DFT results

Within r2SCAN+U+rVV10, NiGa2Cl8 (#15) is found to have a splitting between the top valence band and the next same-spin band of 0.00 eV.